First-principles data

| compound | space group | method | remark | ΔH_f [eV per atom] | lab value |
|---|---|---|---|---|---|
| TeSe₂ | P2₁ | HSE06+D3(BJ) | doubtful: it includes the strain energy of another functional's geometry | 0.04 | - |
| CrNi₆Sn | P4/mmm | r2SCAN | doubtful: it includes the strain energy of another functional's geometry | -0.03 | - |
| Pt₈Cu₂ZnHg | I4/mmm | HSE06 | - | -0.19 | - |
| Cd3Ga2Te6 | C2 | r²SCAN+rVV10 | - | -0.45 | - |
| Ca₂HoTaO₆ | P2₁/c | r²SCANh | - | -3.50 | - |
| SrCuSb | P63/mmc | r²SCAN+rVV10 | - | -0.83 | - |
| ZrPt | Cmcm | HSE06 | - | -1.25 | formation enthalpy -190 kJ/mol |
| Ba₃Al₂P₄ | C2/c | r2SCAN | - | -1.18 | - |